Task: estimate the r2SCAN result for LiNb3O8 (lithium triniobate) in Cmcm.
Answer: number of electrons in occupied 4d states per Nb atom 2.5, barycentre of the filled part of the Nb 4d band referenced to the valence band edge Ev -3.21 eV, number of electrons in occupied 2p states per O atom 4.8 and barycentre of the filled part of the O 2p band referenced to the valence band edge Ev -2.00 eV

Q: What does r2SCAN give for Pd3Te in Fm-3m?
A: The number of electrons in occupied 4d states per Pd atom is 9.4, the band center ε_4d − EF of occupied Pd states is -2.66 eV, the number of electrons in occupied 5s states per Te atom is 1.8, the band center ε_5s − EF of occupied Te states is -12.23 eV, the number of electrons in occupied 5p states per Te atom is 3.9 and the band center ε_5p − EF of occupied Te states is -5.02 eV.

Q: What does r²SCAN+rVV10 give for SbTeSe3 in P21/m?
A: The number of electrons in occupied 5s states per Sb atom is 1.9, the band center ε_5s − EF of occupied Sb states is -8.91 eV, the number of electrons in occupied 5p states per Sb atom is 2.5, the number of electrons in occupied 5s states per Te atom is 1.9, the band center ε_5s − EF of occupied Te states is -12.00 eV and the number of electrons in occupied 5p states per Te atom is 3.5.

Q: What does r2SCAN give for Ag12GaAl6 in R-3?
A: The number of electrons in occupied 3p states per Al atom is 2.6 and the band center ε_3p − EF of occupied Al states is -3.93 eV.

Task: estimate the r2SCAN result for Ba4CaCu3O9 in Pm-3n.
Answer: number of electrons in occupied 5p states per Ba atom 5.9, band center ε_5p − EF of occupied Ba states -10.87 eV, number of electrons in occupied 3d states per Cu atom 9.1, band center ε_3d − EF of occupied Cu states -2.93 eV, number of electrons in occupied 2p states per O atom 5.2 and band center ε_2p − EF of occupied O states -1.98 eV

Task: estimate the r2SCAN result for SrWON2 in Pmc21.
Answer: number of electrons in occupied 5d states per W atom 3.4, barycentre of the filled part of the W 5d band referenced to the valence band edge Ev -4.81 eV, number of electrons in occupied 2p states per O atom 5.0, barycentre of the filled part of the O 2p band referenced to the valence band edge Ev -4.02 eV, number of electrons in occupied 2p states per N atom 4.2 and barycentre of the filled part of the N 2p band referenced to the valence band edge Ev -3.10 eV

Task: estimate the r2SCAN result for ErIr3B2 in P6/mmm.
Answer: number of electrons in occupied 5d states per Er atom 2.1, band center ε_5d − EF of occupied Er states -3.36 eV, number of electrons in occupied 5d states per Ir atom 7.8, band center ε_5d − EF of occupied Ir states -3.78 eV, number of electrons in occupied 2p states per B atom 2.5 and band center ε_2p − EF of occupied B states -5.16 eV

Q: What does r2SCAN give for AcBi2O4At in P4/mmm?
A: The number of electrons in occupied 5f states per Ac atom is 0.4, the barycentre of the filled part of the Ac 5f band referenced to the valence band edge Ev is -2.73 eV, the number of electrons in occupied 2p states per O atom is 4.8, the barycentre of the filled part of the O 2p band referenced to the valence band edge Ev is -2.72 eV, the number of electrons in occupied 6p states per At atom is 5.4 and the barycentre of the filled part of the At 6p band referenced to the valence band edge Ev is -1.47 eV.

Q: What does r²SCAN+rVV10 give for Na2UI6 in R-3?
A: The number of electrons in occupied 6d states per U atom is 2.3, the number of electrons in occupied 5f states per U atom is 2.9, the barycentre of the filled part of the U 5f band referenced to the valence band edge Ev is -0.56 eV, the number of electrons in occupied 5p states per I atom is 5.3 and the barycentre of the filled part of the I 5p band referenced to the valence band edge Ev is -1.81 eV.

Task: estimate the r2SCAN result for KBS4O12Cl4 in Cc.
Answer: number of electrons in occupied 3p states per Cl atom 5.1, barycentre of the filled part of the Cl 3p band referenced to the valence band edge Ev -1.26 eV, number of electrons in occupied 2p states per O atom 4.8 and barycentre of the filled part of the O 2p band referenced to the valence band edge Ev -2.79 eV

Q: What does r2SCAN give for Pd4PtAgAu2 in P4/mmm?
A: The number of electrons in occupied 5d states per Au atom is 9.7 and the band center ε_5d − EF of occupied Au states is -4.08 eV.

Q: What does r2SCAN give for Ge2SiS6 in Ibam?
A: The number of electrons in occupied 4s states per Ge atom is 1.2, the barycentre of the filled part of the Ge 4s band referenced to the valence band edge Ev is -10.18 eV, the number of electrons in occupied 4p states per Ge atom is 2.1, the number of electrons in occupied 3p states per Si atom is 2.2, the number of electrons in occupied 3p states per S atom is 4.5 and the barycentre of the filled part of the S 3p band referenced to the valence band edge Ev is -2.48 eV.

Task: estimate the r2SCAN result for CuZnSn in F-43m.
Answer: number of electrons in occupied 3d states per Cu atom 9.7, band center ε_3d − EF of occupied Cu states -3.80 eV, number of electrons in occupied 3d states per Zn atom 10, band center ε_3d − EF of occupied Zn states -7.60 eV, number of electrons in occupied 5s states per Sn atom 1.7 and band center ε_5s − EF of occupied Sn states -7.58 eV

Q: What does r2SCAN give for Fr3Rb2AtO6 in C2/m?
A: The number of electrons in occupied 4p states per Rb atom is 6.0, the barycentre of the filled part of the Rb 4p band referenced to the valence band edge Ev is -9.70 eV, the number of electrons in occupied 6p states per At atom is 1.6, the barycentre of the filled part of the At 6p band referenced to the valence band edge Ev is -4.59 eV, the number of electrons in occupied 2p states per O atom is 5.1 and the barycentre of the filled part of the O 2p band referenced to the valence band edge Ev is -1.23 eV.

Task: estimate the r²SCAN+rVV10 result for La2Fe2I in P63/mmc.
Answer: number of electrons in occupied 5p states per I atom 5.2 and band center ε_5p − EF of occupied I states -4.90 eV

Q: What does r2SCAN give for Ca3NiPd in P21/m?
A: The number of electrons in occupied 3d states per Ni atom is 9.1, the band center ε_3d − EF of occupied Ni states is -1.70 eV, the number of electrons in occupied 4d states per Pd atom is 9.7 and the band center ε_4d − EF of occupied Pd states is -2.91 eV.

Q: What does r²SCAN+U give for Zn2MnWO6 in P21/c?
A: The number of electrons in occupied 3d states per Zn atom is 9.9, the barycentre of the filled part of the Zn 3d band referenced to the valence band edge Ev is -5.76 eV, the number of electrons in occupied 3d states per Mn atom is 5.1, the barycentre of the filled part of the Mn 3d band referenced to the valence band edge Ev is -2.64 eV, the number of electrons in occupied 5d states per W atom is 3.0 and the barycentre of the filled part of the W 5d band referenced to the valence band edge Ev is -5.65 eV.

Q: What does r2SCAN give for Y4IrGe8 in Pmm2?
A: The number of electrons in occupied 4p states per Ge atom is 2.7 and the band center ε_4p − EF of occupied Ge states is -2.85 eV.

Q: What does r²SCAN+rVV10 give for Rb6Au3BrCl2 in C2/m?
A: The number of electrons in occupied 3p states per Cl atom is 5.8 and the barycentre of the filled part of the Cl 3p band referenced to the valence band edge Ev is -2.02 eV.

Q: What does r²SCAN+U give for burnsite (KCu7CdO2(SeO3)2Cl9)?
A: The number of electrons in occupied 2p states per O atom is 5.0, the barycentre of the filled part of the O 2p band referenced to the valence band edge Ev is -3.46 eV, the number of electrons in occupied 4p states per Se atom is 2.1, the barycentre of the filled part of the Se 4p band referenced to the valence band edge Ev is -5.28 eV, the number of electrons in occupied 3p states per Cl atom is 5.7 and the barycentre of the filled part of the Cl 3p band referenced to the valence band edge Ev is -1.66 eV.

Q: What does r²SCAN+rVV10 give for C6H12CuN2O8 in Fdd2?
A: The number of electrons in occupied 2p states per N atom is 4.3, the barycentre of the filled part of the N 2p band referenced to the valence band edge Ev is -7.80 eV, the number of electrons in occupied 1s states per H atom is 0.5, the barycentre of the filled part of the H 1s band referenced to the valence band edge Ev is -7.28 eV, the number of electrons in occupied 3d states per Cu atom is 9.2 and the barycentre of the filled part of the Cu 3d band referenced to the valence band edge Ev is -1.91 eV.

Task: estimate the r2SCAN result for GdBO3 (gadolinium borate) in C2/c.
Answer: number of electrons in occupied 2p states per O atom 4.9 and barycentre of the filled part of the O 2p band referenced to the valence band edge Ev -2.48 eV

Q: What does r²SCAN+U give for MgMn5Cr(PO4)6 in P1?
A: The number of electrons in occupied 2p states per O atom is 5.1 and the barycentre of the filled part of the O 2p band referenced to the valence band edge Ev is -3.67 eV.

Q: What does r²SCAN+U give for RbFeF3 in Cmmm?
A: The number of electrons in occupied 4p states per Rb atom is 6.0, the barycentre of the filled part of the Rb 4p band referenced to the valence band edge Ev is -10.15 eV, the number of electrons in occupied 3d states per Fe atom is 6.1, the barycentre of the filled part of the Fe 3d band referenced to the valence band edge Ev is -3.36 eV, the number of electrons in occupied 2p states per F atom is 5.8 and the barycentre of the filled part of the F 2p band referenced to the valence band edge Ev is -4.89 eV.

Task: estimate the r²SCAN+rVV10 result for Gd4OsCl4 in C2/c.
Answer: number of electrons in occupied 5d states per Gd atom 1.9, barycentre of the filled part of the Gd 5d band referenced to the valence band edge Ev -2.62 eV, number of electrons in occupied 4f states per Gd atom 7.1, barycentre of the filled part of the Gd 4f band referenced to the valence band edge Ev -5.72 eV, number of electrons in occupied 5d states per Os atom 6.9 and barycentre of the filled part of the Os 5d band referenced to the valence band edge Ev -2.34 eV

Task: estimate the r²SCAN+rVV10 result for Cs4SbBr in C2/c.
Answer: number of electrons in occupied 5p states per Cs atom 6.0, barycentre of the filled part of the Cs 5p band referenced to the valence band edge Ev -10.00 eV, number of electrons in occupied 5s states per Sb atom 1.8, barycentre of the filled part of the Sb 5s band referenced to the valence band edge Ev -7.10 eV, number of electrons in occupied 5p states per Sb atom 4.7 and barycentre of the filled part of the Sb 5p band referenced to the valence band edge Ev -0.29 eV

Q: What does r2SCAN give for K2RhCl2F4 in I4/mmm?
A: The number of electrons in occupied 3p states per K atom is 6.0, the barycentre of the filled part of the K 3p band referenced to the valence band edge Ev is -11.82 eV, the number of electrons in occupied 4d states per Rh atom is 6.8, the barycentre of the filled part of the Rh 4d band referenced to the valence band edge Ev is -3.36 eV, the number of electrons in occupied 3p states per Cl atom is 5.5 and the barycentre of the filled part of the Cl 3p band referenced to the valence band edge Ev is -1.85 eV.

Task: estimate the r²SCAN+rVV10 result for Sr2Ca2Sb2O in I4/mmm.
Answer: number of electrons in occupied 5s states per Sb atom 1.8, barycentre of the filled part of the Sb 5s band referenced to the valence band edge Ev -8.22 eV, number of electrons in occupied 5p states per Sb atom 5.0, barycentre of the filled part of the Sb 5p band referenced to the valence band edge Ev -1.30 eV, number of electrons in occupied 2p states per O atom 5.4 and barycentre of the filled part of the O 2p band referenced to the valence band edge Ev -3.45 eV

Q: What does r2SCAN give for Sr2Ni4InSn3 in P-4m2?
A: The number of electrons in occupied 5s states per Sn atom is 1.5, the band center ε_5s − EF of occupied Sn states is -7.61 eV, the number of electrons in occupied 5p states per Sn atom is 3.2 and the band center ε_5p − EF of occupied Sn states is -2.72 eV.

Q: What does r2SCAN give for Sc2RhIn in P4/mmm?
A: The number of electrons in occupied 3d states per Sc atom is 1.8, the band center ε_3d − EF of occupied Sc states is -2.37 eV, the number of electrons in occupied 4d states per Rh atom is 8.4, the band center ε_4d − EF of occupied Rh states is -3.11 eV, the number of electrons in occupied 5s states per In atom is 1.2 and the band center ε_5s − EF of occupied In states is -5.96 eV.

Task: estimate the r²SCAN+rVV10 result for La6Se5 in C2/m.
Answer: number of electrons in occupied 5d states per La atom 2.1, band center ε_5d − EF of occupied La states -2.74 eV, number of electrons in occupied 4f states per La atom 0.2, band center ε_4f − EF of occupied La states -2.32 eV, number of electrons in occupied 4p states per Se atom 4.4 and band center ε_4p − EF of occupied Se states -4.44 eV

Q: What does r2SCAN give for ZrTaMnFe in F-43m?
A: The number of electrons in occupied 4d states per Zr atom is 3.2, the band center ε_4d − EF of occupied Zr states is -2.57 eV, the number of electrons in occupied 5d states per Ta atom is 4.0, the band center ε_5d − EF of occupied Ta states is -2.51 eV, the number of electrons in occupied 3d states per Mn atom is 6.0 and the band center ε_3d − EF of occupied Mn states is -1.57 eV.